Crystal  Space group  Case  Functional  Remark  Result
Mg3WO6  R-3  (01-12) surface, ending in MgO2 over Mg, from the bulk band edges  r²SCAN  -  surface EA 2.53 eV
melt-quenched amorphous SnO2-ZnO (47 mol% ZnO, balance SnO2)  -  -  r2SCAN+rVV10  a learned potential made the glass  Cahill-Pohl minimum thermal conductivity at 300 K 0.94 W/mK; Cahill minimum lattice thermal conductivity κ_min at high temperature 1.1 W/mK; compressional wave velocity 5.11 km/s; shear wave speed 2.58 km/s
AgNi2AlO4  I-42m, tetragonal  -  GGA-PBEsol  -  lowest q = 0 optical phonon frequency ν_opt (minus sign if imaginary) 55.55 1/cm
MgZrCuZn  F-43m  -  r²SCAN  -  wavelength of the dip in reflectivity 520 nm; R_min at the reflectivity dip 47 %